Calculated properties

r2SCAN predicts that Cr2VSe4 [C2/m] (evaluated at temperature T = 300 K) has a percentage ratio of third-order to harmonic forces under classical thermal sampling of 18, a four-phonon scattering as a percentage of all scattering of heat-carrying phonons of 5 and a coherence contribution to lattice thermal conductivity in percent of 1.
r2SCAN predicts that Sr7Os4O19 [C2/m] (evaluated at temperature T = 300 K) has a percentage ratio of third-order to harmonic forces under classical thermal sampling of 17, a four-phonon scattering as a percentage of all scattering of heat-carrying phonons of 11 and a coherence contribution to lattice thermal conductivity in percent of 24.
r2SCAN+rVV10 predicts that Hg2GeO4 [Fddd] (evaluated at temperature T = 300 K) has a percentage ratio of third-order to harmonic forces under classical thermal sampling of 18, a four-phonon scattering as a percentage of all scattering of heat-carrying phonons of 15 and a coherence contribution to lattice thermal conductivity in percent of 9.
r2SCAN predicts that A-type Y2O3 [P-3m1] (at 300 K) has a percentage ratio of third-order to harmonic forces under classical thermal sampling of 14, a four-phonon scattering as a percentage of all scattering of heat-carrying phonons of 13 and a coherence contribution to lattice thermal conductivity in percent of 6.